Computed values

ZnCuRu$_2$Sc$_4$ (R-3m) by DFT-r2SCAN (remark: metallic, and in good metals electrons carry most of the heat) -> Pugh's ratio B/G 2.76, longitudinal wave velocity 5.35 km s⁻¹, S-wave velocity V$_S$ 2.64 km s⁻¹, average speed of sound 2.96 km s⁻¹, Debye temperature θ$_D$ 344 K, minimum lattice thermal conductivity 0.90 W/m·K
Hg$_7$K$_2$ (P-3m1) by DFT-r2SCAN (remark: metallic, and in good metals electrons carry most of the heat) -> Pugh's ratio B/G 3.67, longitudinal wave velocity 1.67 km s⁻¹, S-wave velocity V$_S$ 0.75 km s⁻¹, average speed of sound 0.84 km s⁻¹, Debye temperature θ$_D$ 81 K, minimum lattice thermal conductivity 0.18 W/m·K
W$_3$V$_4$Nb (Pmmm) by DFT-r2SCAN (remark: metallic, and in good metals electrons carry most of the heat) -> Pugh's ratio B/G 5.71, longitudinal wave velocity 4.91 km s⁻¹, S-wave velocity V$_S$ 1.85 km s⁻¹, average speed of sound 2.10 km s⁻¹, Debye temperature θ$_D$ 255 K, minimum lattice thermal conductivity 0.80 W/m·K
FeCuNa$_2$F$_7$ (Cc) by r2SCAN+U -> Pugh's ratio B/G 2.15, longitudinal wave velocity 5.11 km s⁻¹, S-wave velocity V$_S$ 2.74 km s⁻¹, average speed of sound 3.06 km s⁻¹, Debye temperature θ$_D$ 392 K, minimum lattice thermal conductivity 1.1 W/m·K
GaTa$_5$Ge$_2$ (I4/mcm) by DFT-r2SCAN (remark: metallic, and in good metals electrons carry most of the heat) -> Pugh's ratio B/G 1.68, longitudinal wave velocity 5.20 km s⁻¹, S-wave velocity V$_S$ 2.99 km s⁻¹, average speed of sound 3.33 km s⁻¹, Debye temperature θ$_D$ 388 K, minimum lattice thermal conductivity 0.96 W/m·K
LiCa2InGe2 (Pnma) by DFT-r2SCAN -> Pugh's ratio B/G 1.15, longitudinal wave velocity 4.95 km s⁻¹, S-wave velocity V$_S$ 3.14 km s⁻¹, average speed of sound 3.46 km s⁻¹, Debye temperature θ$_D$ 365 K, minimum lattice thermal conductivity 0.79 W/m·K
In$_2$Mg$_2$SeS$_4$ (P-3m1) by r2SCAN+rVV10 -> Pugh's ratio B/G 2.11, longitudinal wave velocity 4.23 km s⁻¹, S-wave velocity V$_S$ 2.28 km s⁻¹, average speed of sound 2.54 km s⁻¹, Debye temperature θ$_D$ 266 K, minimum lattice thermal conductivity 0.61 W/m·K
AuPd (Pm-3m) by DFT-r2SCAN (remark: metallic, and in good metals electrons carry most of the heat) -> Pugh's ratio B/G 4.97, longitudinal wave velocity 3.68 km s⁻¹, S-wave velocity V$_S$ 1.47 km s⁻¹, average speed of sound 1.66 km s⁻¹, Debye temperature θ$_D$ 195 K, minimum lattice thermal conductivity 0.57 W/m·K
M-SbOF by r2SCAN+rVV10 -> Pugh's ratio B/G 1.56, longitudinal wave velocity 3.19 km s⁻¹, S-wave velocity V$_S$ 1.88 km s⁻¹, average speed of sound 2.08 km s⁻¹, Debye temperature θ$_D$ 245 K, minimum lattice thermal conductivity 0.61 W/m·K
Sr2Pd2Ga3 (C2/m) by DFT-r2SCAN (remark: metallic, and in good metals electrons carry most of the heat) -> Pugh's ratio B/G 2.67, longitudinal wave velocity 3.53 km s⁻¹, S-wave velocity V$_S$ 1.76 km s⁻¹, average speed of sound 1.98 km s⁻¹, Debye temperature θ$_D$ 205 K, minimum lattice thermal conductivity 0.47 W/m·K
In$_2$MgSc$_5$ (Amm2) by DFT-r2SCAN (remark: metallic, and in good metals electrons carry most of the heat) -> Pugh's ratio B/G 1.82, longitudinal wave velocity 5.07 km s⁻¹, S-wave velocity V$_S$ 2.85 km s⁻¹, average speed of sound 3.17 km s⁻¹, Debye temperature θ$_D$ 333 K, minimum lattice thermal conductivity 0.74 W/m·K
Al$_2$InAu$_7$ (I4/mmm) by DFT-r2SCAN (remark: metallic, and in good metals electrons carry most of the heat) -> Pugh's ratio B/G 5.20, longitudinal wave velocity 3.31 km s⁻¹, S-wave velocity V$_S$ 1.30 km s⁻¹, average speed of sound 1.47 km s⁻¹, Debye temperature θ$_D$ 166 K, minimum lattice thermal conductivity 0.47 W/m·K
Pt$_3$TeS$_8$ (R-3m) by r2SCAN+rVV10 -> Pugh's ratio B/G 1.89, longitudinal wave velocity 3.26 km s⁻¹, S-wave velocity V$_S$ 1.81 km s⁻¹, average speed of sound 2.02 km s⁻¹, Debye temperature θ$_D$ 218 K, minimum lattice thermal conductivity 0.50 W/m·K
ZrCl$_4$ (P2/c) by r2SCAN+rVV10 -> Pugh's ratio B/G 1.67, longitudinal wave velocity 2.89 km s⁻¹, S-wave velocity V$_S$ 1.67 km s⁻¹, average speed of sound 1.85 km s⁻¹, Debye temperature θ$_D$ 183 K, minimum lattice thermal conductivity 0.38 W/m·K
Cu$_3$Mg$_2$Ge (P6$_3$/mmc) by DFT-r2SCAN (remark: metallic, and in good metals electrons carry most of the heat) -> Pugh's ratio B/G 1.63, longitudinal wave velocity 5.62 km s⁻¹, S-wave velocity V$_S$ 3.26 km s⁻¹, average speed of sound 3.62 km s⁻¹, Debye temperature θ$_D$ 442 K, minimum lattice thermal conductivity 1.1 W/m·K
Pt$_2$IrHf (P4/mmm) by DFT-r2SCAN (remark: metallic, and in good metals electrons carry most of the heat) -> Pugh's ratio B/G 2.00, longitudinal wave velocity 4.72 km s⁻¹, S-wave velocity V$_S$ 2.59 km s⁻¹, average speed of sound 2.88 km s⁻¹, Debye temperature θ$_D$ 342 K, minimum lattice thermal conductivity 0.88 W/m·K
In$_2$Cu$_2$O$_5$ (Pna2$_1$) by DFT-r2SCAN -> Pugh's ratio B/G 2.50, longitudinal wave velocity 5.74 km s⁻¹, S-wave velocity V$_S$ 2.93 km s⁻¹, average speed of sound 3.28 km s⁻¹, Debye temperature θ$_D$ 428 K, minimum lattice thermal conductivity 1.2 W/m·K
C$_{12}$H$_{10}$Cl$_2$HgN$_4$ (P-1) by r2SCAN+rVV10 -> Pugh's ratio B/G 2.69, longitudinal wave velocity 2.98 km s⁻¹, S-wave velocity V$_S$ 1.49 km s⁻¹, average speed of sound 1.67 km s⁻¹, Debye temperature θ$_D$ 221 K, minimum lattice thermal conductivity 0.66 W/m·K
Ga$_4$PtIr$_3$Ca$_2$ (P-4m2) by DFT-r2SCAN (remark: metallic, and in good metals electrons carry most of the heat) -> Pugh's ratio B/G 3.71, longitudinal wave velocity 4.16 km s⁻¹, S-wave velocity V$_S$ 1.85 km s⁻¹, average speed of sound 2.09 km s⁻¹, Debye temperature θ$_D$ 237 K, minimum lattice thermal conductivity 0.63 W/m·K
Ni2MnGa (C2/m) by DFT-r2SCAN (remark: metallic, and in good metals electrons carry most of the heat) -> Pugh's ratio B/G 2.33, longitudinal wave velocity 5.60 km s⁻¹, S-wave velocity V$_S$ 2.93 km s⁻¹, average speed of sound 3.28 km s⁻¹, Debye temperature θ$_D$ 426 K, minimum lattice thermal conductivity 1.2 W/m·K
tetragonal La4ScMg (P4/mmm, #123) by DFT-r2SCAN (remark: metallic, and in good metals electrons carry most of the heat) -> Pugh's ratio B/G 1.49, longitudinal wave velocity 3.19 km s⁻¹, S-wave velocity V$_S$ 1.90 km s⁻¹, average speed of sound 2.10 km s⁻¹, Debye temperature θ$_D$ 194 K, minimum lattice thermal conductivity 0.37 W/m·K
NbSnSe$_2$ (P6$_3$/mmc) by DFT-r2SCAN (remark: metallic, and in good metals electrons carry most of the heat) -> Pugh's ratio B/G 2.36, longitudinal wave velocity 3.99 km s⁻¹, S-wave velocity V$_S$ 2.07 km s⁻¹, average speed of sound 2.32 km s⁻¹, Debye temperature θ$_D$ 241 K, minimum lattice thermal conductivity 0.55 W/m·K
AgLa$_3$ (P4/mmm) by DFT-r2SCAN (remark: metallic, and in good metals electrons carry most of the heat) -> Pugh's ratio B/G 2.01, longitudinal wave velocity 2.68 km s⁻¹, S-wave velocity V$_S$ 1.46 km s⁻¹, average speed of sound 1.63 km s⁻¹, Debye temperature θ$_D$ 153 K, minimum lattice thermal conductivity 0.31 W/m·K
Sr5In2P6 (Pbam) by r2SCAN+rVV10 -> Pugh's ratio B/G 1.46, longitudinal wave velocity 4.95 km s⁻¹, S-wave velocity V$_S$ 2.96 km s⁻¹, average speed of sound 3.28 km s⁻¹, Debye temperature θ$_D$ 329 K, minimum lattice thermal conductivity 0.69 W/m·K